Crystal  Space group  Method  Remark  Result
antifluorite Li2Te  Fm-3m, cubic  PBE+D3  doubtful  volume of the conventional unit cell 204.5 Å³; number of formula units Z 4
LaNi5Sb3  Cmcm  r²SCAN  -  volume of the conventional unit cell (Z = 4) 631.8 Å³
NiZnAl4  I422  PET-OMat-S (machine-learned potential)  -  volume of the conventional unit cell 180.4 Å³; number of atoms in the cell 12
Pd2Ca2TeSeO12  C2, monoclinic  r²SCAN  -  volume of the conventional unit cell 450.6 Å³; number of atoms in the cell 36
RuZrCl6  P31m, trigonal  vdW-DF2  -  volume of the conventional unit cell 203.8 Å³; number of atoms in the cell 8
RbK2SeO3F  Cm, monoclinic  r²SCAN  -  volume of the conventional unit cell (Z = 2) 313.9 Å³; volume per atom 19.62 Å³
Au2AgLi  F222, orthorhombic  LDA  -  volume of the conventional unit cell 247.7 Å³; number of atoms in the cell 16; volume per atom 15.48 Å³
Mg3Be3Zn2S8  C2/m  MACE-MPA-0 (machine-learned potential)  -  volume of the conventional unit cell 557.9 Å³; number of atoms in the cell 32
ZrS  P4/nmm, tetragonal  r2SCAN+SOC  -  volume of the conventional unit cell (Z = 2) 72.04 Å³
Sn3CuAu2  P63/mcm, hexagonal  PET-MAD-S 1.6 (machine-learned potential)  -  volume of the conventional unit cell (12 atoms) 258.8 Å³; volume per atom 21.57 Å³
Al2ZnY3  P4/mmm, tetragonal  AM05  -  volume of the conventional unit cell 134.5 Å³; number of formula units Z 1
AlGaIn2N4  Cm, monoclinic  PBEsol  -  volume of the conventional unit cell 208.1 Å³; number of formula units Z 2
Rb2Se3  Cmc21  PET-OMAD-S (machine-learned potential)  -  volume of the conventional unit cell (Z = 4) 643.1 Å³; volume per atom 32.16 Å³
Mo2S3Se  P-6m2, hexagonal  PBE+D3(BJ)  -  volume of the conventional unit cell 214.1 Å³; number of formula units Z 2
Cu6Th  Pnma, orthorhombic  r²SCAN  -  volume of the conventional unit cell (Z = 4) 408.0 Å³; volume per atom 14.57 Å³
AgHg2AlO4  P2/c  PBEsol  -  volume of the conventional unit cell 247.5 Å³; number of atoms in the cell 16
NbRu2Mo3  Amm2  HISS  -  volume of the conventional unit cell (12 atoms) 180.8 Å³
Ga3Ca4  R-3m, rhombohedral  r²SCAN  -  volume of the conventional unit cell (hexagonal axes, 21 atoms) 581.9 Å³; volume per atom 27.71 Å³
Fe3Li5S6  Cm, monoclinic  r²SCAN  -  volume of the conventional unit cell (28 atoms) 498.7 Å³
CoAuS2  P2/c, monoclinic  r2SCAN+rVV10  -  volume of the conventional unit cell 131.0 Å³; number of atoms in the cell 8; volume per atom 16.38 Å³
BaSr3Mg8N8  P2/m  r2SCAN+rVV10  -  volume of the conventional unit cell 291.0 Å³; number of atoms in the cell 20; volume per atom 14.55 Å³
Ca2Ni2Zn  Immm  r²SCAN  -  volume of the conventional unit cell 189.1 Å³; number of atoms in the cell 10
Pt4Co  I4/m, tetragonal  PET-OMat-S (machine-learned potential)  -  volume of the conventional unit cell (Z = 2) 148.5 Å³
Ge2Si3  R3m, rhombohedral  GFN1-xTB (tight binding)  -  volume of the conventional unit cell (hexagonal axes) 687.6 Å³; number of formula units Z 6; volume per atom 22.92 Å³